Simulation summary

| formula | symmetry | system | method | median heat-carrier MFP [nm] | median group velocity vg of the heat carriers [km s⁻¹] | κ-weighted median phonon relaxation time [ps] |
|---|---|---|---|---|---|---|
| ZrCrAgS4 | Imma | at 300 K | r2SCAN | 21 | 2.3 | 11 |
| La2Si3O9 | P6_3/m | at 600 K | r2SCAN | 4.6 | 2.2 | 2.3 |
| PtSi3As2 | P1 | at 300 K | r2SCAN | 230 | 2.9 | 69 |
| CrPO4F | C2/c | at 300 K | r2SCAN+U | 15 | 3.3 | 4.7 |
| SnZnMgSe4 | I-4 | at 600 K | r2SCAN+rVV10 | 33 | 2.0 | 16 |
| FeMgGe2O6 | C2/c | at 300 K | r2SCAN+U | 72 | 3.5 | 18 |
| spinel zinc gallium oxide | - | at 600 K | r2SCAN | 75 | 3.7 | 18 |
| CuLiO2 | C2/m | at 300 K | r2SCAN | 17 | 4.5 | 3.4 |
| lanthanum indium oxide (LaInO3) | P2_1/m | at 300 K | r2SCAN | 45 | 2.7 | 16 |
| BiGaNi2Zr2 | I-42d | at 300 K | r2SCAN | 57 | 2.7 | 19 |
| PdCa2O4 | Pbam | at 300 K | r2SCAN | 38 | 3.6 | 9.6 |
| rhombohedral dibismuth tritelluride | R-3m | at 300 K | r2SCAN+rVV10 | 24 | 1.2 | 19 |
| RuZnSbO6 | P4_2nm | at 300 K | r2SCAN | 57 | 3.5 | 14 |
| Cu2CoSiO5 | C2/m | at 300 K | r2SCAN+U | 52 | 3.4 | 13 |
| AlCuSiSe4 | I-4 | at 300 K | r2SCAN | 120 | 2.4 | 50 |
| tetragonal yttrium oxide fluoride | - | at 300 K | r2SCAN | 4.2 | 3.8 | 1.4 |
| Ca4Sb2Te | I-42d | at 300 K | r2SCAN+rVV10 | 22 | 2.3 | 8.0 |
| AgK2As | Cmcm | at 300 K | r2SCAN+rVV10 | 12 | 1.7 | 6.6 |
| Cr3Nb3C | Fd-3m | at 300 K | r2SCAN | 120 | 3.7 | 27 |
| MoWSeS3 | P3m1 | at 300 K | r2SCAN+rVV10 | 250 | 3.0 | 55 |
| Y2LaCs3S6 | C2/m | at 300 K | r2SCAN+rVV10 | 28 | 2.2 | 13 |
| Ag2ZnSiTe4 | I-4 | at 300 K | r2SCAN+rVV10 | 36 | 1.5 | 22 |
| urusovite CuAlO5As | - | at 600 K | r2SCAN | 27 | 2.7 | 8.8 |
| ZnCuBa2O2Se2 | P3m1 | at 300 K | r2SCAN | 15 | 1.8 | 8.1 |
| Na2MnTiS4 | P2/m | at 300 K | r2SCAN | 5.8 | 2.8 | 2.3 |
| Mg2SeS | R-3m | at 300 K | r2SCAN | 16 | 3.2 | 5.2 |
| GaCuF6 | R-3 | at 600 K | r2SCAN | 14 | 3.4 | 3.8 |